{"compound": "intermetallic Y2Pt4InGa3", "space_group": "P-4m2", "method": "r2SCAN", "D(EF) [per eV per atom]": 0.49}
{"compound": "intermetallic Ba3Ag3Al8", "space_group": "Immm", "method": "r2SCAN", "D(EF) [per eV per atom]": 0.29}
{"compound": "Cs2Ni2RhS4", "space_group": "Fmmm", "method": "r²SCAN+rVV10", "D(EF) [per eV per atom]": 0.23}
{"compound": "niobium nickel antimonide NbNi15Sb4", "space_group": "P4/mmm", "method": "r2SCAN", "D(EF) [per eV per atom]": 0.71}
{"compound": "calcium palladium boride CaPd12B4", "space_group": "Im-3", "method": "r2SCAN", "D(EF) [per eV per atom]": 0.31}
{"compound": "intermetallic CoPt4Cu", "space_group": "P4/mmm", "method": "r2SCAN", "D(EF) [per eV per atom]": 0.75}
{"compound": "Y3SbAs2", "space_group": "Immm", "method": "r²SCAN+rVV10", "D(EF) [per eV per atom]": 0.097}
{"compound": "scandium cobalt silicide ScCoSi2", "space_group": "Cmcm", "method": "r2SCAN", "D(EF) [per eV per atom]": 0.23}